Simulation summary

Crystal & Space group & Case & Functional & Result \\
\hline
Ti$_2$Ir$_2$In & P4/mbm, #127 & Mössbauer signal from 193Ir nuclei & r2SCAN & isomer shift (IS) at the Ir site relative to Ir metal 1.42 mm/s \\
Sr$_2$LaIrO$_6$ & R-3, #148 & Mössbauer signal from 193Ir nuclei & r2SCAN & isomer shift (IS) at the Ir site relative to Ir metal -0.01 mm/s \\
Rh$_5$IrZn$_4$ & P4/mmm, #123 & Mössbauer signal from 193Ir nuclei & r2SCAN & isomer shift (IS) at the Ir site relative to Ir metal 0.14 mm/s \\
Sc$_2$IrPdIn$_4$ & Amm2, #38 & Mössbauer signal from 193Ir nuclei & r2SCAN & isomer shift (IS) at the Ir site relative to Ir metal 0.09 mm/s \\
CrFeIr$_2$ & Pmmm, #47 & Mössbauer signal from 193Ir nuclei & r2SCAN & isomer shift (IS) at the Ir site relative to Ir metal 0.88 mm/s \\
Cr$_4$RuIr & F-43m, #216 & Mössbauer signal from 193Ir nuclei & r2SCAN & isomer shift (IS) at the Ir site relative to Ir metal 0.65 mm/s; Mössbauer quadrupole splitting of iridium 0.00 mm/s \\
La$_3$Ni$_2$IrZn$_3$ & P-62m, #189 & Mössbauer signal from 193Ir nuclei & r2SCAN & isomer shift (IS) at the Ir site relative to Ir metal 1.12 mm/s \\
La$_2$IrPd$_3$Sn$_4$ & P-4m2, #115 & Mössbauer signal from 193Ir nuclei & r2SCAN & isomer shift (IS) at the Ir site relative to Ir metal -0.29 mm/s \\
V3RuIr2 & P4/mmm & 193Ir Mössbauer spectrum & r2SCAN & isomer shift (IS) at the Ir site relative to Ir metal 1.24 mm/s \\
Sc$_8$IrAg$_2$ & C2/m, #12 & Mössbauer signal from 193Ir nuclei & r2SCAN & isomer shift (IS) at the Ir site relative to Ir metal 2.39 mm/s \\
Y$_2$IrCuC & P4/mmm, #123 & Mössbauer signal from 193Ir nuclei & r2SCAN & isomer shift (IS) at the Ir site relative to Ir metal 1.46 mm/s \\
Y2Ru3Ir & R-3m & 193Ir Mössbauer spectrum & r2SCAN & isomer shift (IS) at the Ir site relative to Ir metal 1.53 mm/s \\
CrNi$_2$Ir & I-4m2, #119 & Mössbauer signal from 193Ir nuclei & r2SCAN & isomer shift (IS) at the Ir site relative to Ir metal 1.27 mm/s \\
NiIrZn$_2$ & P4/mmm, #123 & Mössbauer signal from 193Ir nuclei & r2SCAN & isomer shift (IS) at the Ir site relative to Ir metal -0.91 mm/s \\
Cs$_2$RbIrBr$_6$ & Fm-3m, #225 & Mössbauer signal from 193Ir nuclei & r2SCAN+rVV10 & isomer shift (IS) at the Ir site relative to Ir metal -1.98 mm/s; Mössbauer quadrupole splitting of iridium 0.00 mm/s \\
post-perovskite NaIrO$_3$ & - & Mössbauer signal from 193Ir nuclei & r2SCAN & isomer shift (IS) at the Ir site relative to Ir metal 0.04 mm/s \\